Calculated properties

Formula; Space group; Functional; Result
Mo2RuCo; P4/mmm; optB86b-vdW; unit cell volume (4 atoms) 54.57 Å³
AgCo; P6_3/mmc, No. 194; PET-OMat-S (machine-learned potential); unit cell volume (Z = 2) 58.07 Å³